| compound | symmetry | functional | 400–700 nm absorption cross section per volume of a sphere in water in the small-particle limit [μm²/μm³] | 700–1350 nm absorption cross section per volume of a sphere in water in the small-particle limit [μm²/μm³] |
|---|---|---|---|---|
| Ag2SnBi | Pbcm | r²SCAN+rVV10 | 13 | 2.2 |
| Mg2Ag3Ga2 | C2/m | r2SCAN meta-GGA | 12 | 4.8 |
| Ca3Cu4Sn4 | Immm | r2SCAN meta-GGA | 15 | 9.2 |
| La2Ir4GaAs3 | P-4m2 | r2SCAN meta-GGA | 14 | 6.4 |